Task: estimate the r2SCAN result for RhNb3S6 in P6322.
Answer: heat of formation -1.19 eV per atom

Task: estimate the r2SCAN result for CsB₂PO₆ in C2/c.
Answer: heat of formation -2.52 eV per atom

Q: What does HSE06 give for Ca₃PdV₁₂O₃₂ in P1̄?
A: The heat of formation is -2.50 eV per atom.

Q: What does r2SCAN give for CuAg₂Zn in Imm2?
A: The heat of formation is 0.02 eV per atom.